Simulation summary

PET-OMAD-S (machine-learned potential) gives delta-Al3Pd2 a volume of the conventional unit cell (5 atoms) of 78.87 Å³. r2SCAN predicts that Ga2CoMn (P21/c) has a volume of the conventional unit cell of 222.7 Å³, a number of atoms in the cell of 16 and a volume per atom of 13.92 Å³. HSE06 gives Nb4Li3NaO12 (Im-3m) a volume of the conventional unit cell of 480.4 Å³ and a number of formula units Z of 2. r2SCAN gives Ti3Sc2RbN6 (P21/m) a volume of the conventional unit cell (Z = 2) of 353.8 Å³.